DFT results

According to r2SCAN+rVV10, Sr₃Bi₂ (tristrontium dibismuthide) (P3̄m1) has a unit cell volume (5 atoms) of 200.0 Å³. According to r²SCAN, Co₂La₂Cl (P6̄m2) has a volume of the conventional unit cell (5 atoms) of 118.9 Å³ and a volume per atom of 23.78 Å³.